DFT results

1. RbKAgP (P21/m): r2SCAN meta-GGA volume of the unit cell (Z = 2) 237.4 Å³, volume per atom 29.67 Å³
2. CsScW2O8 (P-3m1, trigonal): HSE06 hybrid DFT cell volume 247.9 Å³, number of atoms in the cell 12, volume per atom 20.66 Å³
3. Sc2VSi2 (C2/m, monoclinic): DFT (PBE) unit-cell volume (20 atoms) 353.6 Å³
4. Ti4WIr (P-3m1, trigonal): r2SCAN meta-GGA cell volume (6 atoms) 94.32 Å³, volume per atom 15.72 Å³
5. Ag5CuSn2 (Pm, monoclinic): PET-OMat-S (machine-learned potential) unit cell volume 149.5 Å³, number of formula units Z 1
6. GeBr·H2O (Cm, monoclinic): r2SCAN+rVV10 unit-cell volume 354.2 Å³, number of atoms in the cell 20
7. HfCrTiN3 (Imm2, orthorhombic): DFT (PBEsol) unit cell volume 117.8 Å³, number of atoms in the cell 12
8. C2H12In2N2 (P2_1/c, monoclinic): r2SCAN+D3(BJ) unit cell volume (36 atoms) 384.9 Å³
9. Ta2TiSi3C6 (P3m1, trigonal): HSE06 hybrid DFT volume of the unit cell (12 atoms) 144.0 Å³
10. AgNiZn2 (P4/mmm): vdW-DF-cx cell volume V (4 atoms) 53.85 Å³, volume per atom 13.46 Å³
11. AsSeI (P2_1/c, monoclinic): BLYP (remark: it relaxed far from the starting structure) cell volume V (12 atoms) 813.6 Å³, volume per atom 67.80 Å³
12. SrNbRuAs2 (I-4m2): r2SCAN meta-GGA conventional cell volume (Z = 2) 212.3 Å³
13. Sr2Ag3AuAl4 (P-4m2): r2SCAN meta-GGA cell volume 218.4 Å³, number of formula units Z 1
14. AgAu2Cu2 (C2/m, monoclinic): EAM (force field) (remark: doubtful: it relaxed to a cell whose proportions differ from the given one's by over 8%) cell volume (Z = 2) 150.8 Å³, volume per atom 15.08 Å³
15. C10H10O3 (P-1, triclinic): r2SCAN+rVV10 cell volume (46 atoms) 405.7 Å³
16. BaPt3Zn2 (P6/mmm): optB86b-vdW cell volume V (Z = 1) 112.8 Å³
17. MgV5O10 (P1, triclinic): r2SCAN+U unit cell volume 174.7 Å³, number of formula units Z 1
18. NaMg32Pt16Sn15 (Fmm2, orthorhombic): DFT (PBEsol) unit cell volume (256 atoms) 4961 Å³
19. Hg4TiGeSe8 (C2, monoclinic): r2SCAN meta-GGA conventional cell volume (28 atoms) 774.5 Å³
20. As4Se3 (Pnma): r2SCAN+rVV10 volume of the conventional unit cell 793.5 Å³, number of formula units Z 4, volume per atom 28.34 Å³
21. Li(H2SeO3)(HSeO3) (lithium trihydrogen selenite) (Pc, monoclinic): optB88-vdW unit cell volume 259.7 Å³, number of formula units Z 2
22. Mn2NbGe (Ama2, orthorhombic): r2SCAN meta-GGA (remark: doubtful: a missing or small moment may come from starting with too little spin, or none) unit-cell volume (Z = 4) 209.3 Å³
23. Pb3BeN2O (P4/mmm, tetragonal): BLYP unit-cell volume 129.4 Å³, number of atoms in the cell 7
24. CH2ClI (Pna21): rVV10 volume of the conventional unit cell (Z = 8) 768.0 Å³
25. Li3Sb (lithium antimonide) (Fm-3m, cubic): PBEsol+D3(BJ) cell volume V (16 atoms) 255.4 Å³
26. Rb2O (rubidium oxide) (R-3m, rhombohedral): AM05 conventional cell volume (hexagonal axes) 597.5 Å³, number of atoms in the cell 18
27. TiSi (titanium monosilicide) (Cmmm, orthorhombic): DFT (PBE) cell volume 58.39 Å³, number of atoms in the cell 4
28. CdPb3Se2Te2 (R3m): PET-MAD-S 1.6 (machine-learned potential) cell volume (hexagonal axes, 24 atoms) 732.3 Å³, volume per atom 30.51 Å³
29. Pt4TiSi3 (Pm, monoclinic): WC volume of the conventional unit cell 123.9 Å³, number of formula units Z 1, volume per atom 15.49 Å³
30. TaPt6Pb (Amm2, orthorhombic): r2SCAN meta-GGA conventional cell volume 791.8 Å³, number of formula units Z 6
31. La5Fe2Al3 (Cmcm): DFT (PBE) volume of the unit cell (Z = 4) 1032 Å³
32. ScMnRuSi2 (I-4m2, tetragonal): DFT (PBEsol) (remark: doubtful: it relaxed to a cell whose proportions differ from the given one's by over 8%) cell volume 149.4 Å³, number of formula units Z 2, volume per atom 14.94 Å³